compound, functional, remark, result
I41/amd TiO2(112) covered by P4bm Ba2TiSi2O8(100), r²SCAN+rVV10, -, ideal work of separation (W_sep) 0.742 J/m²; shortest film–substrate distance 1.94 Å; dipole-induced potential shift at the interface -2.45 eV
Pm-3m SrTiO3(100) on P4/nmm SmSF(001), r²SCAN+rVV10, -, ideal work of separation (W_sep) 0.86 J/m²; shortest film–substrate distance 2.62 Å; dipole-induced potential shift at the interface 0.46 eV
Fddd Ag2SO4(001) covered by P63/mmc Ti2GaN(0001), r²SCAN+rVV10, this method failed a lab check: work of separation, ideal work of separation (W_sep) 2.84 J/m²
Rh(001) on HfO2(210) (polar orthorhombic hafnia structure), r²SCAN+rVV10, this method failed a lab check: a work of adhesion's change between two substrates, separation work 1.78 J/m²; work of adhesion (capped at twice the metal surface energy) 1.78 J/m²; Young contact angle θY 115 °
P21/c Ba3As14(010) covered by Fm-3m Au(110), r²SCAN+rVV10, this method failed a lab check: work of separation, ideal work of separation (W_sep) 1.11 J/m²
I4/m Hf5Te4(110) on R-3c In5Cl9(01-12), r²SCAN+rVV10, this method failed a lab check: work of separation, ideal work of separation (W_sep) 0.84 J/m²
I-42d CuInS2(110) covered by F-43m AlAs(110), r²SCAN+rVV10, -, ideal work of separation (W_sep) 1.69 J/m²; shortest film–substrate distance 2.29 Å; dipole-induced potential shift at the interface 0.0102 eV
Fm-3m MgS(100) covered by Fm-3m Ir(100), r²SCAN+rVV10, this method failed a lab check: work of separation, ideal work of separation (W_sep) 1.67 J/m²
Fm-3m NiO(100) covered by P4/nmm PrOI(001), r²SCAN+rVV10, -, ideal work of separation (W_sep) 0.42 J/m²; shortest film–substrate distance 3.17 Å; dipole-induced potential shift at the interface -0.52 eV
P63/mmc Hf(0001) on Im-3m W(110), r²SCAN+rVV10, -, ideal work of separation (W_sep) 4.98 J/m²; shortest film–substrate distance 2.68 Å; work function of Hf minus that of W -0.282 eV
I-43d Bi4Si3O12(100) on R-3m BaNiF6(10-10), r²SCAN+rVV10, -, ideal work of separation (W_sep) 0.364 J/m²; shortest film–substrate distance 2.30 Å; dipole-induced potential shift at the interface -0.307 eV
F-43m AlP(100) covered by Fm-3m LuN(100), r²SCAN+rVV10, -, ideal work of separation (W_sep) 1.71 J/m²; shortest film–substrate distance 1.87 Å; dipole-induced potential shift at the interface -1.88 eV
Fm-3m PbS(100) covered by Pnma SrHfO3(010), r²SCAN+rVV10, -, ideal work of separation (W_sep) 1.37 J/m²; shortest film–substrate distance 2.64 Å; dipole-induced potential shift at the interface -0.31 eV
Fm-3m SrTe(100) on P-4m2 Ga2AsP(100) [zincblende (110)], r²SCAN+rVV10, -, ideal work of separation (W_sep) 0.357 J/m²; shortest film–substrate distance 2.82 Å; dipole-induced potential shift at the interface -1.01 eV
Pm-3m HoMg(110) covered by P6/mmm ThNi2(10-11), r²SCAN+rVV10, -, ideal work of separation (W_sep) 2.56 J/m²; shortest film–substrate distance 2.56 Å; work function of ThNi2 minus that of HoMg -0.52 eV
K-terminated cubic perovskite-type KMgF3(001) covered by Sb(0001), r²SCAN+rVV10, this method failed a lab check: a work of adhesion's change between two substrates, separation work 0.16 J/m²; work of adhesion (capped at twice the metal surface energy) 0.16 J/m²; Young contact angle θY 118 °
I41/amd HfSiO4(101) covered by Cmcm YBO3(100), r²SCAN+rVV10, -, ideal work of separation (W_sep) 2.36 J/m²; shortest film–substrate distance 2.12 Å; dipole-induced potential shift at the interface 0.06 eV
Fd-3m PrPt2(110) covered by P4/mmm MnIr(112), r²SCAN+rVV10, -, ideal work of separation (W_sep) 4.17 J/m²; shortest film–substrate distance 2.64 Å; work function of MnIr minus that of PrPt2 0.753 eV
"P63/mmc Lu(10-10) on P42/nmc ZrO2(001), fit 2", r²SCAN+rVV10, this method failed a lab check: work of separation, ideal work of separation (W_sep) 2.21 J/m²
R-3m NaTmS2(0001) covered by Fm-3m CaF2(111), r²SCAN+rVV10, -, ideal work of separation (W_sep) 0.494 J/m²; shortest film–substrate distance 2.42 Å; dipole-induced potential shift at the interface 1.00 eV
Imma MgB7(011) on F-43m SiC(110), r²SCAN+rVV10, -, ideal work of separation (W_sep) 2.93 J/m²; shortest film–substrate distance 1.65 Å; dipole-induced potential shift at the interface 0.30 eV
P63/mmc MoTe2(0001) covered by Fm-3m BaS(100), r²SCAN+rVV10, -, ideal work of separation (W_sep) 0.374 J/m²; shortest film–substrate distance 3.78 Å; dipole-induced potential shift at the interface -0.382 eV
R-3 CaSnF6(01-12) covered by Fm-3m Li2S(110), r²SCAN+rVV10, -, ideal work of separation (W_sep) 0.80 J/m²; shortest film–substrate distance 1.94 Å; dipole-induced potential shift at the interface 0.15 eV
Ta-terminated ε-Fe2N-type Ta2N(0001) covered by Sr(111), r²SCAN+rVV10, -, separation work 2.18 J/m²; work of adhesion (capped at twice the metal surface energy) 0.86 J/m²; Young contact angle θY 0 °; film–substrate separation 2.86 Å